First-principles data

MoNiCu2 (space group P4mm) was studied in DFT-HSE06, where its electronic DOS in a window of about ±0.2 eV centered on the Fermi energy equals 0.504 states/eV per atom, its mean Fermi velocity ⟨vF⟩ equals 4.604 10⁵ m/s, its Hill shear modulus equals 73.95 GPa, its aggregate Young's modulus Y (VRH) equals 195.4 GPa, its elastic modulus C11 equals 346.0 GPa and its elastic modulus C12 equals 92.46 GPa.

Ag2BiGeSe4 (space group Pmn21) was studied in r2SCAN+rVV10, where its N(EF) with SOC equals 0.22 per eV per atom.

TlCoZrSe3 (space group P21/m) was studied in r2SCAN+rVV10, where its energy above hull (E_hull) equals 5 meV/atom, its E_coh equals 4.53 eV per atom, its theoretical density equals 6.70 g/cm³ and its formation enthalpy with spin-orbit coupling equals -0.937 eV per atom.

Within DFT-r2SCAN, Sr2Cu4AgSb3 (space group P-4m2) is found to have a heat of formation of -0.5 eV per atom.

Within DFT-r2SCAN, ScMg2 (space group I41/amd) is found to have a DOS at the Fermi level of 0.77 per eV per atom.

monoclinic Ca3V2O8 (201) on top of tetragonal Cu2CdSnS4 (103) was studied in r2SCAN+rVV10, where its work of separation per unit area equals 0.85 J m-2, its minimum distance across the interface d_min equals 2.03 Å and its interface dipole potential equals -0.97 eV.

Within r2SCAN+rVV10, tetragonal ZnGa2S4 (100) on top of trigonal BaSb2O6 (10-12) is found to have a work of separation per unit area of 0.547 J m-2, a minimum distance across the interface d_min of 1.85 Å and an interface dipole potential of -0.0616 eV.

Zn2AuF5 (space group Cmcm) (gap: own, wavelength: 589, thickness: 500) was studied in r2SCAN with independent particles and r2SCAN0's gap, at 589 nm, where its sub-direct-gap refractive index n(589 nm) equals 1.65 and its optical birefringence at λ = 589 nm (provided ħω is below the direct bandgap) equals 0.007.